Computed values

DFT-r2SCAN gives Mo$_{2}$Ru$_{2}$CoIrSi$_{6}$ [Fmm2, No. 42] a unit cell volume (Z = 4) of 726.4 Å³.
MACE-MPA-0 (machine-learned potential) gives Co2NiPt3 [P3m1] a cell volume V of 82.46 Å³ and a number of atoms in the cell of 6.
DFT-PBEsol predicts that Ti$_{7}$Ir [Pm$\bar{3}$, No. 200] has a conventional cell volume (Z = 1) of 126.6 Å³.
PET-MAD-S 1.6 (machine-learned potential) predicts that RbBa$_{2}$O$_{6}$At [R$\bar{3}$, No. 148] has a volume of the conventional unit cell (hexagonal axes) of 550.3 Å³ and a number of atoms in the cell of 30.
DFT-PBEsol predicts that NiCu$_{2}$Al$_{3}$ [P$\bar{3}$m1, No. 164] has a volume of the conventional unit cell (Z = 1) of 74.91 Å³.
DFT-r2SCAN predicts that orthorhombic BiVO$_{4}$ has a cell volume V of 319.2 Å³, a number of formula units Z of 4 and a volume per atom of 13.30 Å³.
r²SCAN+rVV10 predicts that Na$_{5}$CaSnSb [R3m, No. 160] has a unit cell volume (hexagonal axes, 24 atoms) of 645.4 Å³.
MACE-MPA-0 (machine-learned potential) predicts that CsKAgSb [P2$_{1}$/m, No. 11] has a cell volume V of 313.2 Å³ and a number of formula units Z of 2.
PET-OMat-S (machine-learned potential) gives SnTaGe2 [P3m1] a unit-cell volume (12 atoms) of 291.8 Å³.
DFT (LDA) gives ZnGeN2 [R3m] a unit-cell volume (hexagonal axes, 12 atoms) of 134.7 Å³.
DFT-r2SCAN gives LaWB4 [Cmmm] a conventional cell volume of 278.5 Å³ and a number of atoms in the cell of 24.
DFT-r2SCAN predicts that Y$_{3}$SiO$_{5}$N [Cmc2$_{1}$, No. 36] has a unit cell volume (40 atoms) of 520.0 Å³.
DFT-PBEsol predicts that Mo2PtCu [P4mm] has a cell volume (Z = 1) of 57.67 Å³.
r²SCAN+U predicts that LiV$_{8}$O$_{16}$ [P1, No. 1] has a unit-cell volume of 240.0 Å³ and a number of formula units Z of 1.
r²SCAN+rVV10 predicts that K5NaP2 [P-6m2] has a volume of the unit cell of 256.9 Å³ and a number of atoms in the cell of 8.
DFT-PBEsol predicts that InAlBAs3 [Pm] has a unit cell volume of 252.8 Å³ and a number of formula units Z of 2.
DFT-HSE06 gives Mg$_{2}$GaGe [C2, No. 5] a conventional cell volume (Z = 2) of 159.8 Å³ and a volume per atom of 19.98 Å³.
DFT-PBEsol gives TiPt2Ga [P63/mmc] a volume of the unit cell of 126.2 Å³, a number of atoms in the cell of 8 and a volume per atom of 15.77 Å³.
DFT-r2SCAN gives CoGa$_{2}$ [P4/mmm, No. 123] a unit cell volume of 43.83 Å³ and a number of formula units Z of 1.
DFT-r2SCAN predicts that Hf$_{8}$Ru$_{3}$Pt [P4/mmm, No. 123] has a volume of the conventional unit cell (12 atoms) of 223.8 Å³.
MEAM (force field) gives Mn$_{2}$Fe$_{5}$Co [Amm2, No. 38] a volume of the unit cell (16 atoms) of 188.5 Å³.
r²SCAN+rVV10 gives Ti$_{4}$Te$_{5}$ [C2/c, No. 15] a volume of the conventional unit cell (36 atoms) of 857.2 Å³.
PET-MAD-S 1.6 (machine-learned potential) predicts that Ga$_{2}$PSb [R3m, No. 160] has a conventional cell volume (hexagonal axes) of 585.8 Å³ and a number of atoms in the cell of 24.
DFT-HSE06 predicts that Ca5Bi2O2 [P4/mmm] has a unit cell volume of 218.3 Å³ and a number of atoms in the cell of 9.
DFT (LDA) predicts that AlTe [Fm$\bar{3}$m, No. 225] has a unit cell volume (Z = 4) of 191.4 Å³.
CHGNet 0.3.0 (machine-learned potential) predicts that VRuO$_{4}$ [Cmmm, No. 65] (remark: doubtful: it relaxed to a cell whose proportions differ from the given one's by over 8%) has a cell volume V (Z = 2) of 127.9 Å³.
DFT-PBEsol gives CoOsIr [P$\bar{3}$m1, No. 164] a volume of the unit cell (12 atoms) of 155.9 Å³.
DFT-r2SCAN predicts that wulfenite (PbMoO4) [I41/a] has a volume of the conventional unit cell of 359.3 Å³ and a number of formula units Z of 4.
DFT-PBE predicts that rock-salt SnTe has a volume of the conventional unit cell of 261.5 Å³ and a number of formula units Z of 4.
r²SCAN+rVV10 predicts that CaTiO$_{3}$ [R$\bar{3}$, No. 148] has a cell volume V (hexagonal axes, 30 atoms) of 359.9 Å³.
r²SCAN+rVV10 gives BiIrO3 [Pn-3] a volume of the unit cell (60 atoms) of 780.6 Å³.
DFT-r2SCAN gives TiO2(B) [C2/m] a unit cell volume of 286.9 Å³ and a number of formula units Z of 8.